Calculated properties

## orthorhombic NiRh14Zn (#38)
DFT-r2SCAN results
maximum spin moment within an atomic sphere: 0.86 μ_B

## monoclinic La6Ag2N (#14)
DFT-r2SCAN results
maximum ρλ over the transport axes: 42.0 ×10⁻¹⁶ Ω m²
transport spin polarization: 5 %

## rhombohedral Ba3Ir2O9 (#167)
Boltzmann equation in r2SCAN results
remark: without scattering by spins
lattice thermal conductivity anisotropy κ_max/κ_min at 300 K (r2SCAN): 1.04
lowest directional κ_L at 300 K (r2SCAN): 1.96 W/(m·K)
directionally averaged lattice thermal conductivity κ_L at 300 K from the r2SCAN phonon BTE: 2.01 W/(m·K)

## AuSb2S2 (P21/m)
HSE06+SOC results
thermopower S (undoped, best-conducting direction, 300 K): -2 μV K⁻¹
thermopower S (undoped, best-conducting direction, 600 K): -3 μV K⁻¹
thermopower S (undoped, best-conducting direction, 900 K): -3 μV K⁻¹
thermopower S at 300 K (undoped, direction of second-highest electrical conductivity): 20 μV K⁻¹
thermopower S at 600 K (undoped, direction of second-highest electrical conductivity): 35 μV K⁻¹
thermopower S at 900 K (undoped, direction of second-highest electrical conductivity): 46 μV K⁻¹

## tetragonal CuGaSnSe4 (#82)
r2SCAN+rVV10 results
remark: without LO-TO splitting
maximum zone-center phonon frequency (no LO-TO splitting): 246 cm^-1

## monoclinic TiRhCu (#15)
DFT-r2SCAN results
absorptive part ε_2 of the interband dielectric function averaged from 800 to 2500 nm: 29

## Zr23IrN12 (Pmm2)
DFT-r2SCAN results
D_calc: 7.12 g/cm^3
formation energy with respect to competing phases: 120 meV/atom
atomisation energy per atom: 6.74 eV per atom
N(E_F): 0.44 per eV per atom

## tetragonal NbNi2Al (#123)
AM05 results
lowest Γ-point phonon frequency excluding acoustic modes (imaginary reported as negative): 166.3 cm^-1

## orthorhombic Ca6In5Ge (#65)
DFT-r2SCAN results
volume-normalised absorption cross-section of a small spherical particle in water over 400–700 nm: 24 μm²/μm³
volume-normalised absorption cross-section of a small spherical particle in water over 700–1350 nm: 4.9 μm²/μm³

## Pt(001) on MgO(001) (rock salt structure)
r2SCAN+rVV10 with HSE06 band edges results
barrier height Φ_Bn: 4.20 eV

## tetragonal MgZrTi (#129)
DFT-r2SCAN results
C11: 137 GPa
C12: 35.8 GPa
C13: 43.4 GPa
C33: 127 GPa
C44: 52.2 GPa
C66: 0.3 GPa

## hexagonal RbCo2Al9 (#191)
DFT-r2SCAN results
average vacancy-set energy: 1.78 eV